Calculated properties

Compound, Symmetry, Case, Method, 50% thermal conductivity accumulation frequency [cm^-1], 90% thermal conductivity accumulation frequency [cm^-1]
Sr3In(BO3)3, R-3, at 300 K, DFT (r2SCAN), 52, 139